## PtFe₂ (Immm, No. 71)
r²SCAN results
mean Fe Bader volume: 10.9 Å^3
mean Pt Bader volume: 18.4 Å^3

## RuVTa₂ (P4/mmm, No. 123)
r²SCAN results
rigidity modulus: 110 GPa
Young's modulus E: 287 GPa
Poisson's ratio ν: 0.30
density: 13.7 g/cm³
inverse volume compressibility: 241 GPa
AU: 0.03

## CoRh3Pt (Cmcm)
r²SCAN results
shortest Co–Rh distance: 2.57 angstrom
shortest Rh–Pt distance: 2.70 angstrom

## NaCl-type ScS
r²SCAN results
equilibrium crystal shape (ECS) elongation: 1
flatness of the minimum-surface-energy crystal shape: 1
Wulff area ratio A_{hkl}/A_total for the dominant form: 100 %
weighted surface energy of the Wulff shape: 0.588 J/m^2
5 nm particle formation energy: -2.011 eV atom⁻¹